{"compound": "Rb2VI3F", "space_group": "Immm", "method": "PBEsol", "unit cell volume [Å³]": 452.9, "number of atoms in the cell": 14}
{"compound": "BaMg3La2", "space_group": "P4/mmm", "method": "PET-OMAD-S (machine-learned potential)", "volume of the unit cell [Å³]": 196.4, "number of atoms in the cell": 6}
{"compound": "trigonal Y3GeTe2", "space_group": "P-3m1, No. 164", "method": "PBEsol", "unit cell volume (6 atoms) [Å³]": 162.5}
{"compound": "triclinic Th2Te4O11Cl2", "space_group": "P-1, No. 2", "method": "r²SCAN+rVV10", "cell volume [Å³]": 706.8, "number of atoms in the cell": 38, "volume per atom [Å³]": 18.60}
{"compound": "cubic Cd2Cu3Si", "space_group": "P4132, No. 213", "method": "r2SCAN", "volume of the unit cell [Å³]": 349.0, "number of formula units Z": 4}
{"compound": "tetragonal Au5YLa4", "space_group": "P4/mmm, No. 123", "method": "r2SCAN", "cell volume V [Å³]": 260.4, "number of atoms in the cell": 10}
{"compound": "triclinic SbAsN2O2", "space_group": "P1, No. 1", "method": "r2SCAN", "unit cell volume [Å³]": 104.0, "number of atoms in the cell": 6, "volume per atom [Å³]": 17.33}
{"compound": "monoclinic GaMgSe2I", "space_group": "P2/m, No. 10", "method": "PBEsol", "cell volume [Å³]": 136.2, "number of atoms in the cell": 5, "volume per atom [Å³]": 27.24}
{"compound": "chalcopyrite-type SnZnP2", "method": "r²SCAN+rVV10", "volume of the conventional unit cell [Å³]": 357.8, "number of atoms in the cell": 16}
{"compound": "rhombohedral MnCr3Hf2", "space_group": "R-3m, No. 166", "method": "MACE-MPA-0 (machine-learned potential)", "conventional cell volume (hexagonal axes, 18 atoms) [Å³]": 270.2}
{"compound": "tetragonal Pd7VGe2", "space_group": "I4/mmm, No. 139", "method": "MACE-MPA-0 (machine-learned potential)", "volume of the conventional unit cell [Å³]": 319.7, "number of atoms in the cell": 20}
{"compound": "orthorhombic SnGaKSe4", "space_group": "I222, No. 23", "method": "PBEsol", "unit cell volume (Z = 2) [Å³]": 426.4, "volume per atom [Å³]": 30.46}
{"compound": "tetragonal Co2NiZn2Se5", "space_group": "P-4m2, No. 115", "method": "r2SCAN", "cell volume (Z = 2) [Å³]": 425.8}
{"compound": "Rb5Nb4VO15", "space_group": "P1", "method": "r²SCAN+rVV10", "volume of the conventional unit cell (Z = 1) [Å³]": 378.8}
{"compound": "orthorhombic GaZn2Rh6Hf3", "space_group": "Immm, No. 71", "method": "r2SCAN", "cell volume [Å³]": 363.7, "number of atoms in the cell": 24}
{"compound": "ZrOS", "space_group": "P213", "method": "LDA", "unit cell volume [Å³]": 179.8, "number of atoms in the cell": 12, "volume per atom [Å³]": 14.98}